DFT results

Formula; Space group; Theory; Result
Mn2VF6; No. 136; r2SCAN+U; "unit cell volume (18 atoms) 233.6 Å³; volume per atom 12.98 Å³"
LiPS3; C2/m; r2SCAN; unit cell volume (20 atoms) 425.0 Å³
BiCrHfO6; P42nm; r2SCAN+U; unit cell volume (18 atoms) 217.6 Å³
Ga2AlPAs2; No. 44; r2SCAN; "unit cell volume 263.5 Å³; number of formula units Z 2"